With PBE, we obtain for KBiZr2O6 in C2/m a volume of the unit cell of 374.5 Å³ and a number of formula units Z of 2.

With PET-OMat-S+D3(BJ) (machine-learned potential), we obtain for Al4PAsSb2 in R3m a cell volume V (hexagonal axes) of 602.9 Å³ and a number of formula units Z of 3.

Calculations on B2 AlRu in Pm-3m with MACE-MPA-0 (machine-learned potential) yield a unit cell volume (2 atoms) of 27.25 Å³.

With MACE-MPA-0 (machine-learned potential), we obtain for Ag4O3 in I41/amd a cell volume V of 473.3 Å³, a number of formula units Z of 4 and a volume per atom of 16.90 Å³.

With r2SCAN, we obtain for Zn3NbTi4 in Pmmm, #47 a conventional cell volume of 127.4 Å³, a number of atoms in the cell of 8 and a volume per atom of 15.92 Å³.

With r2SCAN, we obtain for alpha-cristobalite germanium dioxide in P41212, #92 a unit cell volume of 176.6 Å³, a number of atoms in the cell of 12 and a volume per atom of 14.72 Å³.

Calculations on Ir3Hf in Pm-3m, #221 with PET-MAD-S 1.6 (machine-learned potential) yield a volume of the unit cell of 61.41 Å³, a number of formula units Z of 1 and a volume per atom of 15.35 Å³.

With r²SCAN+U+rVV10, we obtain for Mo2SnO6 in C2/c, #15 a volume of the unit cell of 445.0 Å³ and a number of atoms in the cell of 36.